Computed values

crystal & space group & system & method & result & lab value \\
\hline
Nb12Zn3Sn & Pmmm, #47 & - & r²SCAN & energy above the convex hull 68 meV per atom; cohesion energy 5.36 eV atom⁻¹; D(EF) 1.06 per eV per atom; bare electronic specific heat coefficient γ 39.8 mJ/(mol K²); mass per unit volume 8.49 g/cm^3; DFT+SOC formation energy -0.061 eV atom⁻¹ & - \\
VW3N4 & Imm2 & (100) surface, 5.7 Å film & PBEsol+DMFT & γel 21.216 mJ/(mol K²) & - \\
BaRhCoSn2 & P4/nmm, #129 & in the BaRhIrSn2 lattice & PBEsol+DMFT & γel 18.620 mJ/(mol K²) & - \\
Mo3ZrSe8 & P-3m1, #164 & - & PBEsol+DMFT & γel 12.95 mJ/(mol K²) & - \\
Li2Pr2Ge3 & Cmcm, #63 & - & r²SCAN & energy above the convex hull 0.0 meV per atom; D(EF) 0.16 per eV per atom; bare electronic specific heat coefficient γ 2.59 mJ/(mol K²); mass per unit volume 5.81 g/cm^3 & - \\
YSi & P2_1/m, #11 & - & PBEsol & direction-averaged CLTE at 300 K 8.695 ×10⁻⁶ K⁻¹; Grüneisen constant γ at 300 K 1.375; Cp(300 K) 46.66 J/(mol K); entropy at 298.15 K 55.82 J/(mol K) & - \\
Ba3Pd4Al2 & C2/m, #12 & - & r²SCAN & energy above the convex hull 26 meV per atom; cohesion energy 3.97 eV atom⁻¹; D(EF) 0.52 per eV per atom; bare electronic specific heat coefficient γ 10.98 mJ/(mol K²); mass per unit volume 6.36 g/cm^3 & - \\
HfNiRhIr & Pmmm, #47 & - & r²SCAN & energy above the convex hull 15 meV per atom; cohesion energy 6.60 eV atom⁻¹; D(EF) 0.76 per eV per atom; bare electronic specific heat coefficient γ 7.20 mJ/(mol K²); mass per unit volume 15.32 g/cm^3; DFT+SOC formation energy -0.706 eV atom⁻¹ & - \\
Ca2LaNi6Zn9 & P6/mmm, #191 & - & r²SCAN & energy above the convex hull 0.0 meV per atom; cohesion energy 3.07 eV atom⁻¹; D(EF) 0.65 per eV per atom; bare electronic specific heat coefficient γ 27.5 mJ/(mol K²); mass per unit volume 6.88 g/cm^3 & - \\
Ni2Bi3Te & C2/m & - & r²SCAN & energy above the convex hull 79 meV per atom; cohesion energy 3.07 eV atom⁻¹; D(EF) 0.38 per eV per atom; bare electronic specific heat coefficient γ 5.34 mJ/(mol K²); mass per unit volume 10 g/cm^3; DFT+SOC formation energy 0.027 eV atom⁻¹ & - \\
A15 W3Si & - & - & r²SCAN & energy above the convex hull 64 meV per atom; cohesion energy 7.20 eV atom⁻¹; D(EF) 0.38 per eV per atom; bare electronic specific heat coefficient γ 3.60 mJ/(mol K²); mass per unit volume 16.22 g/cm^3; DFT+SOC formation energy -0.030 eV atom⁻¹ & density 16.2 g/cm³ (X-ray) \\
Nb2CoSi2 & Immm, #71 & - & PBEsol+DMFT & γel 9.095 mJ/(mol K²) & - \\